First-principles data

Within DFT (r2SCAN), the Sr-Zn-Al compound Sr3Zn3Al (No. 12) is found to have a volume of the unit cell (Z = 4) of 791.3 Å³. Within DFT (PBEsol), magnesium tin cadmium telluride (MgSn2CdTe4) (No. 10) is found to have a volume of the unit cell of 230.8 Å³ and a number of formula units Z of 1.